DFT results

Calculations on C4H15B11Br6Pb in P-1 with rVV10 yield a unit cell volume of 998.1 Å³, a number of atoms in the cell of 74 and a volume per atom of 13.49 Å³.